Within r2SCAN+rVV10, AcSr3Sb2N (No. 71) is found to have a volume of 32 Å³ per atom. ZrSe2 (No. 11) was studied in DFT-r2SCAN, where its volume equals 24 Å³ per atom.